According to SevenNet-0+D3(BJ) (machine-learned potential), CsAg2F3 in Immm has a volume of the conventional unit cell of 232.9 Å³ and a number of formula units Z of 2.
At the PBEsol, at 300 K with vibrations, on the crystal relaxed again in that level, hcp terbium shows a unit cell volume of 61.30 Å³ and a number of atoms in the cell of 2.
According to r2SCAN, orthorhombic CdHg3Te4 in Pmm2, No. 25 has a volume of the unit cell (8 atoms) of 283.5 Å³.
According to HSE06, hcp thallium has a unit cell volume of 60.40 Å³, a number of atoms in the cell of 2 and a volume per atom of 30.20 Å³.
According to r2SCAN, Ni5Cu2Al in I4/mmm has a unit cell volume (16 atoms) of 175.2 Å³.
According to PBEsol, hexagonal LuZn2 in P6/mmm, No. 191 has a volume of the unit cell of 54.42 Å³, a number of atoms in the cell of 3 and a volume per atom of 18.14 Å³.
At the PBEsol level, rhombohedral Ag3CuSe2 in R-3m, No. 166 shows a cell volume (hexagonal axes, Z = 3) of 485.8 Å³.
At the r2SCAN+rVV10 level, TlSnI3 in Cmcm shows a unit cell volume (Z = 4) of 788.0 Å³.
According to r2SCAN, cubic dinickel silicide (Ni2Si) in Fm-3m, No. 225 has a unit cell volume of 145.8 Å³ and a number of formula units Z of 4.
According to LDA, monoclinic ZnSnSbP in Cc, No. 9 has a volume of the conventional unit cell of 407.6 Å³, a number of atoms in the cell of 16 and a volume per atom of 25.48 Å³.
At the PET-OMAD-S (machine-learned potential) level, triclinic Mg2Hg4Se3S3 in P1, No. 1 shows a volume of the unit cell of 311.5 Å³ and a number of atoms in the cell of 12.
At the PET-OMAD-S (machine-learned potential) level, tetragonal AuIn5 in P4/mmm, No. 123 shows a conventional cell volume of 142.7 Å³ and a number of atoms in the cell of 6.
At the r2SCAN level, trigonal ScGaN2 in P3m1, No. 156 shows a unit cell volume (4 atoms) of 51.88 Å³ and a volume per atom of 12.97 Å³.
According to PBE+U, monoclinic RbMnFeF6 in C2/c, No. 15 has a unit cell volume of 611.6 Å³ and a number of atoms in the cell of 36.
According to PBEsol, tetragonal Hf5Ru4In in P4/mmm, No. 123 has a volume of the conventional unit cell (Z = 1) of 174.9 Å³ and a volume per atom of 17.49 Å³.
At the r2SCAN level, hexagonal Ti3IrPdIn3 in P-6, No. 174 shows a unit-cell volume (8 atoms) of 143.4 Å³.
According to r2SCAN+rVV10, tetragonal cesium tetrachloropalladate(II) (Cs2PdCl4) in P4/mmm, No. 123 has a unit cell volume of 251.8 Å³ and a number of formula units Z of 1.
According to r2SCAN+rVV10, monoclinic CuInTeS in Cc, No. 9 has a conventional cell volume (16 atoms) of 400.2 Å³.
At the PET-OMat-S (machine-learned potential) level, tetragonal Pd2AlGa in P4/mmm, No. 123 shows a cell volume V of 59.25 Å³, a number of formula units Z of 1 and a volume per atom of 14.81 Å³.
At the r2SCAN+SOC level, Lu in P63/mmc shows a cell volume V (2 atoms) of 58.28 Å³.
According to LDA, B2 PdCu in Pm-3m has a volume of the unit cell (2 atoms) of 25.14 Å³.
According to r2SCAN, Mg2Sb2O7 in P-1 (remark: doubtful) has a unit cell volume (Z = 2) of 269.7 Å³ and a volume per atom of 12.26 Å³.
According to r2SCAN, ZrTaZn4 in F-43m has a unit cell volume of 372.0 Å³ and a number of formula units Z of 4.
At the r2SCAN+D3(BJ)-ATM level, orthorhombic Rb2TlAsO4 in Imm2, No. 44 shows a cell volume V (Z = 2) of 318.3 Å³.